PtSi3P2 (P1) by AFQMC on cohesion (against r2SCAN) -> ΔE_coh (AFQMC − DFT) 0.15 eV per atom